Computed values

* non-crystalline Ge<sub>0.14</sub>Si<sub>0.06</sub>Te<sub>0.61</sub>Se<sub>0.19</sub>: r²SCAN+rVV10 (remark: a learned potential made the glass) mass density (ρ) 5.062 g/cm3, elastic modulus 18.234 GPa, mean coordination number (MCN) 2.510, mean bond length 2.613 Å, ΔE<sub>f</sub> -0.021 eV atom⁻¹
* Bi<sub>2</sub>In<sub>6</sub>Rh [P-62m, no. 189]: r²SCAN+rVV10 bulk resistivity times mean free path along the axis where the product is largest 16.5 ×10⁻¹⁶ Ω m²
* GaO<sub>6</sub>TiV<sub>2</sub> [R3, no. 146]: r²SCAN+U modulus of rigidity 74.3 GPa, Young's modulus E 199 GPa, Poisson's ratio 0.34, calculated density 5.13 g/cm3, K 208 GPa, universal anisotropy 0.36
* Al<sub>2</sub>CoCuRu<sub>2</sub> [P4/mmm, no. 123]: DFT-HSE06 (remark: doubtful: it includes the strain energy of another functional's geometry) ΔE<sub>f</sub> -0.19 eV atom⁻¹